Computed values

TaScSr₂O₆ [Pmm2] was studied in MACE-MPA-0 (machine-learned potential), where its cell volume V (Z = 1) equals 137.6 Å³.